Computed values

With r²SCAN+rVV10, we obtain for orthorhombic CrBaSe3 [No. 20] a distance to the convex hull of 58 meV per atom, a cohesion energy of 4.15 eV per atom, a total DOS at the Fermi energy of 0.51 per eV per atom, an unenhanced Sommerfeld coefficient γ of 6.00 mJ/(mol K²) and a mass per unit volume of 5.71 g/cm3.
Calculations on an orthorhombic SnPd4(100) slab [No. 43] (slab thickness = 7.2 Å) with PBEsol+DMFT yield an electronic heat capacity coefficient of 3.515 mJ/(mol K²).
Calculations on monoclinic SnAg6Ca2 [No. 12] with r²SCAN yield a distance to the convex hull of 53 meV per atom, a cohesion energy of 2.98 eV per atom, a total DOS at the Fermi energy of 0.30 per eV per atom, an unenhanced Sommerfeld coefficient γ of 6.30 mJ/(mol K²), a mass per unit volume of 7.20 g/cm3 and an E_form (SOC) of -0.245 eV per atom.
With r²SCAN, we obtain for orthorhombic FeHfSi [No. 62] a distance to the convex hull of 0.0 meV per atom, a cohesion energy of 5.92 eV per atom, a total DOS at the Fermi energy of 0.21 per eV per atom, an unenhanced Sommerfeld coefficient γ of 1.44 mJ/(mol K²), a mass per unit volume of 9.75 g/cm3 and an E_form (SOC) of -0.687 eV per atom.
Calculations on tetragonal ordered FeSe0.5S0.5 [No. 99] with r²SCAN+rVV10 yield a phonon entropy Sph(50 K) of 6.8 J/(mol K), a phonon entropy Sph(100 K) of 19.8 J/(mol K), a phonon entropy Sph(200 K) of 43.8 J/(mol K), a phonon entropy Sph(298 K) of 61.0 J/(mol K), a phonon entropy Sph(600 K) of 94.2 J/(mol K) and a phonon entropy Sph(1000 K) of 119.4 J/(mol K).
Calculations on collinsite (Ca2Mg(PO4)2·2H2O) with r²SCAN yield a phonon entropy Sph(50 K) of 10 J/(mol K), a phonon entropy Sph(100 K) of 53 J/(mol K), a phonon entropy Sph(200 K) of 162 J/(mol K), a phonon entropy Sph(298 K) of 256 J/(mol K), a phonon entropy Sph(600 K) of 484 J/(mol K) and a phonon entropy Sph(1000 K) of 688 J/(mol K).
With PBEsol+DMFT, we obtain for tetragonal Ni2YSiP [No. 107] an electronic heat capacity coefficient of 5.345 mJ/(mol K²).
Calculations on orthorhombic TiNb2C3 [No. 71] with PBEsol+DMFT yield an electronic heat capacity coefficient of 4.968 mJ/(mol K²).
Calculations on orthorhombic PdCoMg4La2 [No. 38] with r²SCAN yield a distance to the convex hull of 58 meV per atom, a cohesion energy of 3.21 eV per atom, a total DOS at the Fermi energy of 0.51 per eV per atom, an unenhanced Sommerfeld coefficient γ of 9.60 mJ/(mol K²) and a mass per unit volume of 4.76 g/cm3.
With r²SCAN, we obtain for AgAuZn2 [P4/mmm] a distance to the convex hull of 19 meV per atom, a cohesion energy of 2.45 eV per atom, a total DOS at the Fermi energy of 0.23 per eV per atom, an unenhanced Sommerfeld coefficient γ of 2.20 mJ/(mol K²), a mass per unit volume of 11.63 g/cm3 and an E_form (SOC) of -0.145 eV per atom.
With r²SCAN, we obtain for tetragonal Ni4SrGe4 [No. 87] a distance to the convex hull of 92 meV per atom, a cohesion energy of 4.31 eV per atom, a total DOS at the Fermi energy of 0.16 per eV per atom, an unenhanced Sommerfeld coefficient γ of 3.42 mJ/(mol K²) and a mass per unit volume of 6.84 g/cm3.
With PBEsol+DMFT, we obtain for V3PtN [Pm-3m] an electronic heat capacity coefficient of 16.545 mJ/(mol K²).
With r²SCAN, we obtain for tetragonal Ir4La2GeAs3 [No. 115] a distance to the convex hull of 29 meV per atom, a cohesion energy of 5.76 eV per atom, a total DOS at the Fermi energy of 0.52 per eV per atom, an unenhanced Sommerfeld coefficient γ of 12.3 mJ/(mol K²), a mass per unit volume of 11.99 g/cm3 and an E_form (SOC) of -0.861 eV per atom.
With PBEsol+DMFT at 600 K with a fixed double counting, we obtain for Zr3Co3GaSi2 [Pnma] a magnetic-ion PDOS normalized to the total DOS at the poorer DMFT gap edge (0 when the gap is absent or determined by a wide band) of 0.00 % and an electronic heat capacity coefficient by DMFT of 19.8 mJ/(mol K²).
Calculations on cubic CrMoWTa [No. 216] with r²SCAN yield a distance to the convex hull of 133 meV per atom, a cohesion energy of 6.25 eV per atom, a total DOS at the Fermi energy of 0.54 per eV per atom, an unenhanced Sommerfeld coefficient γ of 5.12 mJ/(mol K²), a mass per unit volume of 14.02 g/cm3 and an E_form (SOC) of 0.012 eV per atom.
Calculations on Ca2Ce3NpN6 [C2/m] with r²SCAN yield a distance to the convex hull of 15 meV per atom, a cohesion energy of 5.67 eV per atom, a total DOS at the Fermi energy of 0.53 per eV per atom, an unenhanced Sommerfeld coefficient γ of 15.1 mJ/(mol K²), a mass per unit volume of 7.18 g/cm3 and an E_form (SOC) of -1.574 eV per atom.
Calculations on SrIrCuSi2 [I-4m2] with r²SCAN yield a distance to the convex hull of 93 meV per atom, a cohesion energy of 5.01 eV per atom, a total DOS at the Fermi energy of 0.41 per eV per atom, an unenhanced Sommerfeld coefficient γ of 4.80 mJ/(mol K²), a mass per unit volume of 7.52 g/cm3 and an E_form (SOC) of -0.576 eV per atom.
With PBEsol+DMFT, we obtain for orthorhombic SnZn2Co2Si [No. 38] an electronic heat capacity coefficient of 11.472 mJ/(mol K²).
Calculations on tetragonal NiSr2O3F [No. 129] with PBEsol+DMFT yield an electronic heat capacity coefficient of 46.298 mJ/(mol K²).
Calculations on Sr2Rh3Ga [R-3m] with r²SCAN yield a distance to the convex hull of 3 meV per atom, a cohesion energy of 4.28 eV per atom, a total DOS at the Fermi energy of 0.40 per eV per atom, an unenhanced Sommerfeld coefficient γ of 5.70 mJ/(mol K²) and a mass per unit volume of 8.01 g/cm3.
Calculations on Mg3AuGa [C2/m] with r²SCAN yield a distance to the convex hull of 69 meV per atom, a cohesion energy of 2.59 eV per atom, a total DOS at the Fermi energy of 0.33 per eV per atom, an unenhanced Sommerfeld coefficient γ of 3.90 mJ/(mol K²), a mass per unit volume of 5.74 g/cm3 and an E_form (SOC) of -0.317 eV per atom.
With PBEsol+DMFT, we obtain for cubic IrV2 [No. 227] an electronic heat capacity coefficient of 3.729 mJ/(mol K²).
With r²SCAN, we obtain for cubic SnPtSc [No. 216] a wavenumber of the lowest-lying optical phonon at the Brillouin zone centre (negative if imaginary) of 135.2 1/cm, an orientation-averaged linear thermal expansion coefficient αL(300 K) of 9.129 ×10⁻⁶ K⁻¹, a Grüneisen constant γ at 300 K of 1.739, a Cp (300 K) of 74.28 J/(mol K) and an entropy at 298.15 K of 112.56 J/(mol K).
Calculations on rhombohedral Ta2BSe2 [No. 166] with r²SCAN+rVV10 yield a distance to the convex hull of 13 meV per atom, a cohesion energy of 6.59 eV per atom, a total DOS at the Fermi energy of 0.30 per eV per atom, an unenhanced Sommerfeld coefficient γ of 3.55 mJ/(mol K²), a mass per unit volume of 9.90 g/cm3 and an E_form (SOC) of -0.909 eV per atom.